Calculated properties

PET-OMat-S (machine-learned potential) predicts that MnNi3Ga2 [P-3m1] has a volume of the unit cell of 73.49 Å³ and a number of atoms in the cell of 6.
r2SCAN+rVV10 predicts that LaThBeSi3 [#25] has a unit cell volume (Z = 1) of 120.5 Å³.
PBEsol predicts that KLaTi2O6 [#25] has a unit cell volume (Z = 1) of 117.9 Å³ and a volume per atom of 11.79 Å³.
BEEF-vdW gives SrBe2As2 [I4/mmm] a cell volume of 188.4 Å³ and a number of formula units Z of 2.
MACE-MPA-0 (machine-learned potential) predicts that Ga3PAs2 [I-4m2] has a volume of the unit cell (12 atoms) of 272.2 Å³.
r²SCAN gives Mn3GaC [#221] a cell volume (5 atoms) of 62.95 Å³ and a volume per atom of 12.59 Å³.
rVV10 predicts that Sn4WSe10 [R3m] has a unit-cell volume (hexagonal axes, 45 atoms) of 1130 Å³ and a volume per atom of 25.11 Å³.
vdW-DF-cx predicts that Mg5SSe4 [#71] has a cell volume of 406.9 Å³ and a number of formula units Z of 2.
r²SCAN predicts that MoAs [P4/nmm] has a unit cell volume of 62.53 Å³ and a number of formula units Z of 2.
r2SCAN+D4 predicts that AsPSe3 [#14] has a unit-cell volume of 522.4 Å³ and a number of atoms in the cell of 20.
r²SCAN predicts that LiSr2IO6 [C2/m] has a volume of the unit cell (20 atoms) of 247.4 Å³ and a volume per atom of 12.37 Å³.
r²SCAN predicts that Ho4CdS2 [#63] has a volume of the unit cell (28 atoms) of 679.6 Å³.
r²SCAN predicts that Sc2InN3 [#12] has a volume of the unit cell of 283.3 Å³ and a number of formula units Z of 4.
r²SCAN predicts that HfTa5C6 [#12] has a unit-cell volume of 271.2 Å³ and a number of atoms in the cell of 24.
LDA gives Sr2SeTe [#166] a unit cell volume (hexagonal axes) of 380.1 Å³ and a number of formula units Z of 3.
r²SCAN gives AgC3O5N5 [P21/c] a conventional cell volume of 715.1 Å³ and a number of formula units Z of 4.
mBEEF gives SnSi2Ge3 [C2221] a unit cell volume (24 atoms) of 559.3 Å³.
r²SCAN gives Zr2PdAl3 [#194] a volume of the conventional unit cell of 208.0 Å³, a number of formula units Z of 2 and a volume per atom of 17.33 Å³.
r2SCAN+rVV10 predicts that K2CeBr2Cl4 [#12] has a cell volume V (Z = 2) of 563.2 Å³ and a volume per atom of 31.29 Å³.
vdW-DF-cx predicts that InGa3Te2Se2 [P3m1] has a unit cell volume of 231.2 Å³, a number of formula units Z of 1 and a volume per atom of 28.90 Å³.
PET-OMat-S (machine-learned potential) predicts that Co4Al3Si [#146] has a conventional cell volume (hexagonal axes, 24 atoms) of 281.9 Å³ and a volume per atom of 11.75 Å³.
SCAN+rVV10 gives orthorhombic tridymite (SiO2) [#20] a unit cell volume of 344.7 Å³ and a number of formula units Z of 8.
r2SCAN+rVV10 predicts that K2HfNiAs2 [#115] has a cell volume V of 142.7 Å³ and a number of formula units Z of 1.
PBEsol predicts that SrGa2Te4 [#66] has a unit cell volume (Z = 4) of 894.7 Å³.
rVV10 predicts that Sc2Se2Te [#160] has a conventional cell volume (hexagonal axes) of 395.0 Å³, a number of atoms in the cell of 15 and a volume per atom of 26.34 Å³.
PBEsol gives Sr2Pb2ZrSnTi2O12 [#107] a unit-cell volume of 519.8 Å³ and a number of atoms in the cell of 40.
PET-OMat-S (machine-learned potential) gives Mg2AgGaS4 [#42] a volume of the conventional unit cell of 722.8 Å³ and a number of atoms in the cell of 32.
HSE12s gives CaCu2In [#51] a unit-cell volume (8 atoms) of 160.7 Å³.
rev-vdW-DF2 predicts that anatase-type ZrO2 [I41/amd] has a unit-cell volume (Z = 4) of 173.2 Å³ and a volume per atom of 14.43 Å³.
r2SCAN+rVV10 predicts that Os3O8 [#65] has a unit cell volume (22 atoms) of 280.9 Å³ and a volume per atom of 12.77 Å³.
PET-MAD-S 1.6 (machine-learned potential) gives Mg2SiGeP2As2 [#5] a unit cell volume of 364.6 Å³ and a number of formula units Z of 2.
rev-vdW-DF2 predicts that S [#63] has a volume of the conventional unit cell (8 atoms) of 188.7 Å³ and a volume per atom of 23.59 Å³.